Formula & Space group & Theory & Result \\
\hline
Ba$_{2}$AuBi & Fm-3m & HISS+SOC & unit cell volume 581.7 Å³; number of atoms in the cell 16 \\
AlGaAs2 & Cc & DFT (PBEsol) & unit cell volume (32 atoms) 735.7 Å³; volume per atom 22.99 Å³ \\
CuIn$_{3}$Sb$_{2}$S$_{2}$ & P-4m2 & TM & unit cell volume 215.9 Å³; number of formula units Z 1 \\
gallium mononitride (GaN) & - & MACE-MPA-0 (machine-learned potential) & unit cell volume 46.70 Å³; number of atoms in the cell 4 \\
BaMg2ZnGe & I4mm & DFT (r2SCAN) & unit cell volume (10 atoms) 251.8 Å³; volume per atom 25.18 Å³ \\
tetragonal thallium indium selenide & - & DFT (PBEsol) & unit cell volume 434.8 Å³; number of formula units Z 4; volume per atom 27.17 Å³ \\
CdI2-type titanium(IV) telluride & - & vdW-DF3-opt1 & unit cell volume 78.34 Å³; number of formula units Z 1 \\
K$_{8}$Ba$_{4}$Y$_{4}$Se$_{11}$SI$_{3}$Br & Pm & DFT (r2SCAN) & unit cell volume 1062 Å³; number of formula units Z 1 \\
SrY2Te3Se3 & Pmmn & r²SCAN+rVV10 & unit cell volume (18 atoms) 491.2 Å³; volume per atom 27.29 Å³ \\
CdIn2GeSbAs3 & Cm & DFT (PBEsol) & unit cell volume (Z = 2) 448.5 Å³ \\
ordered AgTe$_{0.5}$S$_{1.5}$ & Cc & DFT (r2SCAN) & unit cell volume 567.6 Å³; number of atoms in the cell 24 \\
Ni$_{11}$P$_{4}$ & P1 & DFT (r2SCAN) & unit cell volume 166.5 Å³; number of atoms in the cell 15; volume per atom 11.10 Å³ \\
Sc$_{3}$MoN$_{5}$ & R-3m & DFT (r2SCAN) & unit cell volume (hexagonal axes) 2717 Å³; number of formula units Z 24; volume per atom 12.58 Å³ \\
PdO$_{2}$F & C222$_{1}$ & MS-PBEl & unit cell volume 192.4 Å³; number of atoms in the cell 16 \\
SnC$_{3}$ & Imm2 & vdW-DF & unit cell volume 184.3 Å³; number of formula units Z 4 \\
MgZnO$_{2}$ & P3m1 & DFT (PBE) & unit cell volume 49.03 Å³; number of formula units Z 1; volume per atom 12.26 Å³ \\